| formula | symmetry | case | method | remark | result |
|---|---|---|---|---|---|
| tetrabasic lead sulfate (Pb5O4(SO4)) | - | oxygen-site fluorine, site 4e at 0.14 0.67 0.21, in the growth that favours it most | r2SCAN with HSE06 band edges | - | formation energy in the +1 charge state with the Fermi level at the valence band maximum -1.88 eV; formation energy in the -1 charge state with the Fermi level at the valence band maximum 4.24 eV |
| Cu2HgSnSeS3 | Cm, no. 8 | sulfur antisite on the selenium site, in the growth that favours it most | r2SCAN with HSE06 band edges | Its formation energy is below zero at every Fermi level, so either the crystal takes up this defect in bulk, or a competing phase that would limit it isn't listed | formation energy in the 0 charge state with the Fermi level at the valence band maximum -0.13 eV |
| B-ditantalum pentoxide | - | interstitial zinc atom, in the growth that favours it most | r2SCAN with HSE06 band edges | further charges may be stable | formation energy in the +2 charge state with the Fermi level at the valence band maximum -6.29 eV |
| C16H12N2O8 | P-1, no. 2 | oxygen-site fluorine, site 2i at 0.31 0.17 0.72, in equilibrium with the phases into which the crystal would decompose | r2SCAN+rVV10 with HSE06 band edges | - | formation energy in the +1 charge state with the Fermi level at the valence band maximum 0.25 eV; formation energy in the 0 charge state with the Fermi level at the valence band maximum 1.10 eV; formation energy in the -1 charge state with the Fermi level at the valence band maximum 3.92 eV |